Simulation summary

With r²SCAN+U+rVV10, we obtain for Na6FeBr6Cl2 (Fm-3m) a theoretical direct band gap of 3.24 eV.

Calculations on Rb2CrPu3O12 (C2/m) with HSE06 yield a theoretical direct band gap of 1.93 eV.

With HSE06, we obtain for β-MnS (F-43m) a theoretical direct band gap of 3.38 eV.

Calculations on LiBi3S5 (C2/m) with HSE06 yield a theoretical direct band gap of 1.77 eV, a theoretical SOC-corrected band gap of 1.02 eV and a theoretical spin-orbit-corrected direct band-gap energy of 1.02 eV.